First-principles data

r2SCAN+SOC gives Zn substituting for As in BaRh2SnAs (space group I4mm) (1 in 5) a density of states N(E) averaged over approximately EF ± 0.4 eV of 0.405 states/eV per atom.
hybrid DFT (HSE06) gives NaKO (space group P4/nmm) a calculated band gap Eg of 3.84 eV.
DFT (r2SCAN) predicts that the (001) surface of ZnIr6Ti5 (space group Immm) (18.5 Å film) has an electron work function of 4.62 eV.
DFT (r2SCAN) gives CaLaNiAu (space group Amm2) a Vzz at the Ca nucleus of -0.77 ×10²¹ V/m², an asymmetry parameter of the electric field gradient at Ca of 0.93, a magnitude of the Ca quadrupole coupling constant of 0.760 MHz and a highest nuclear quadrupole resonance frequency of calcium of 0.148 MHz.
DFT (r2SCAN) gives Rh2Ba6Te (space group P-31m) an intraband plasma frequency of 1.68 eV, an rms electron group velocity at EF of 2.80 ×10⁵ m/s, a ρ0λ product of 52.1 ×10⁻¹⁶ Ω m², an ωp,min of 1.58 eV, a highest plasma frequency ωp in any direction of 1.87 eV and a product of resistivity and electron mean free path along the most favourable axis of 38.7 ×10⁻¹⁶ Ω m².
DFT (r2SCAN) gives Zn4PtPd3 (space group Pmmm) a calculated band gap Eg of 0.00 eV.
DFT (r2SCAN) predicts that RhNiLa2Ge4 (space group Amm2) has an optical absorption per unit volume of a small spherical particle in water between 400 and 700 nm of 17 μm²/μm³ and an optical absorption per unit volume of a small spherical particle in water between 700 and 1350 nm of 7.3 μm²/μm³.
DFT (r2SCAN) gives ZrNaKF6 (space group P-31c) a formation energy relative to the convex hull of 39 meV per atom, a crystal binding energy relative to isolated atoms of 5.06 eV/atom and a calculated density of 2.81 g/cc.
r2SCAN+U predicts that BiMn3(BO3)4 (space group C2) has a θCW of 7.6 K.
BEEF-vdW gives a neutral boron monovacancy (site 1 of 2) in CoMnB2 (space group Pmc21) (32-atom cell) a density of states N(E) averaged over approximately EF ± 0.4 eV of 0.664 states/eV per atom, a spin polarization near EF of -41.23 %, a total spin magnetic moment of the cell of 19.56 Bohr magnetons and a largest atomic spin magnetic moment of 2.454 Bohr magnetons.
rVV10 gives PbCdSn2S4 (space group Pm) an effective mass of electrons of 0.19 mₑ.
r2SCAN+rVV10 shifted to the HSE06 gap predicts that C17H10AgF5N4O2 (space group P-1) has a direct absorption onset at α = 1 μm⁻¹ of 3.02 eV, a calculated offset of the absorption onset above the band gap of 0.20 eV, a direct absorption onset at α = 10 μm⁻¹ of 3.50 eV, an optical absorption coefficient for vertical transitions at a wavelength of 589 nm of 0.00 per μm and an ideal solar cell efficiency η (thickness L = 0.5 μm, direct absorption) of 4.4 %.
optB86b-vdW predicts that ordered WTiS3.5Se0.5 (space group P3m1) (+3% biaxial strain in the (0001) plane) has a density of states N(E) averaged over approximately EF ± 0.4 eV of 0.329 states/eV per atom.
r2SCAN+rVV10 shifted to the HSE06 gap predicts that C11H20N2O3 (space group P1) has a refractive index at 589 nm for light polarized at 31° to b of 1.56, an index of refraction at 589 nm for light polarized 29° from the c-axis of 1.61 and a refractive index at 589 nm for light polarized at 52° to a of 1.63.
r2SCAN+SOC gives hole-type charge carriers in luzonite (Cu3AsS4) (remark: The undoped crystal's own electrons and holes change the coefficient by 10 μV/K or more up to 10²⁰ per cm³ at 300 K, up to 10²⁰ at 600 K and up to 10²¹ at 900 K, and the second set's often at heavier doping and lower temperature too. Those values hang on the overlap, and on giving electrons and holes the same relaxation time. r2SCAN can close a real gap. HSE06 gives these bands a gap of 0.72 eV) a maximum PF/τ at room temperature of 21 ×10¹⁰ W/(m K² s), a maximum PF/τ at 600 K of 52 ×10¹⁰ W/(m K² s) and a maximum PF/τ at 900 K of 77 ×10¹⁰ W/(m K² s).
r2SCAN+rVV10 gives C15H11N3O3 (space group Cc) an elastic stiffness C11 of 41.5 GPa, an elastic stiffness C12 of 3.3 GPa, an elastic stiffness C13 of 16.7 GPa, an elastic stiffness C22 of 27.7 GPa, an elastic stiffness C23 of 12.1 GPa and an elastic stiffness C33 of 17.9 GPa.